Compound & Symmetry & Case & Theory & Remark & net magnetization [μB per atom] \\
\hline
trigonal N2WZn & P3m1, trigonal & - & hybrid DFT (HSE06) & - & 0.0 \\
monoclinic BFe6P & C2, monoclinic & - & DFT (r2SCAN) & - & 1.8 \\
cubic Fe3Se4V & P-43m, cubic & - & hybrid DFT (HSE06) & doubtful & 1.1 \\
CeGd2In3 & P4/mmm & - & PBEsol+U+SOC & - & 2.6 \\
rhombohedral Ag3CeI8 & R-3m, rhombohedral & - & r2SCAN+rVV10 & - & 0.1 \\
FeIr2 & C2/m & (100) surface, 9.3 Å film & hybrid DFT (HSE06) & not the ground state & 1.4 \\
Ir2CoGa & P4/mmm & - & DFT-PBEsol & not the ground state & 0.4 \\
orthorhombic CaSr & Pmma, orthorhombic & - & DFT (r2SCAN) & - & 0.0 \\